| compound | space group | theory | mean spins within spheres (Co) [μB] |
|---|---|---|---|
| Y3CoZn | C2/m | DFT-r2SCAN | 1.14 |